First-principles data

| compound | symmetry | functional | result |
|---|---|---|---|
| zirconium carbosulfide (Zr2CS) | R-3m, rhombohedral | r2SCAN | cell volume (hexagonal axes, Z = 3) 187.8 Å³ |
| sodium cuprate(III) (NaCuO2) | Cmcm, orthorhombic | PBE | cell volume (Z = 4) 224.1 Å³ |
| SrAuSn3 | I4mm, tetragonal | SOGGA | cell volume (10 atoms) 267.9 Å³ |
| K4In3GaS8 | P1 | MACE-MPA-0 (machine-learned potential) | cell volume 465.1 Å³; number of formula units Z 1 |
| In3Ga9Te2SeS9 | P31m, trigonal | MACE-MPA-0+D3(BJ) (machine-learned potential) | cell volume (Z = 1) 597.6 Å³; volume per atom 24.90 Å³ |
| cadmium hafnate (CdHfO3) | R3c, rhombohedral | PBE | cell volume (hexagonal axes, Z = 6) 388.3 Å³; volume per atom 12.94 Å³ |
| Cs2BaSrI6 | R3, rhombohedral | r2SCAN+rVV10 | cell volume (hexagonal axes, 30 atoms) 1578 Å³ |
| GaAlN2 | P3m1, trigonal | SevenNet-0 (machine-learned potential) | cell volume (4 atoms) 44.65 Å³; volume per atom 11.16 Å³ |
| TaNbIr6 | P-6m2, hexagonal | MACE-MPA-0 (machine-learned potential) | cell volume (8 atoms) 120.7 Å³ |
| Y2TaReN6 | C2, monoclinic | r2SCAN | cell volume (Z = 4) 615.6 Å³ |
| CdSnSe2 | P-6m2, hexagonal | LDA | cell volume (Z = 1) 114.8 Å³ |
| La2MoO6 | I41/acd, tetragonal | r2SCAN | cell volume (Z = 8) 1081 Å³; volume per atom 15.01 Å³ |
| Sm4GaSbS9 | Aea2, orthorhombic | rev-vdW-DF2 | cell volume 2713 Å³; number of formula units Z 8 |
| L12 scandium trialuminide | - | PBEsol | cell volume 67.30 Å³; number of formula units Z 1 |
| AgTlTe | Pnma, orthorhombic | PBE | cell volume 346.2 Å³; number of formula units Z 4; volume per atom 28.85 Å³ |
| platinum(II) oxide (PtO) | P42/m, tetragonal | MACE-MPA-0 (machine-learned potential) | cell volume 198.7 Å³; number of formula units Z 8 |
| scandium fluoride (ScF3) | Pnna, orthorhombic | r2SCAN | cell volume (16 atoms) 259.5 Å³; volume per atom 16.22 Å³ |
| CdSn2Te3 | P-3m1 | r2SCAN+rVV10 | cell volume (Z = 1) 181.9 Å³ |
| lithium bismuthate (LiBiO3) | R-3, rhombohedral | MACE-MPA-0 (machine-learned potential) | cell volume (hexagonal axes, Z = 6) 390.2 Å³ |
| LiLaTiO4 | P4/nmm | r2SCAN | cell volume (Z = 2) 171.7 Å³; volume per atom 12.27 Å³ |
| La2Pd6Ga | P-3m1, trigonal | r2SCAN | cell volume (9 atoms) 171.3 Å³; volume per atom 19.03 Å³ |
| Ca2Mn3CuGe4 | P-4m2, tetragonal | r2SCAN | cell volume (Z = 1) 185.4 Å³ |
| perovskite magnesium metagermanate | - | PBEsol | cell volume (20 atoms) 186.1 Å³ |
| elpasolite Cs2KCrF6 | - | r2SCAN | cell volume (Z = 4) 726.4 Å³; volume per atom 18.16 Å³ |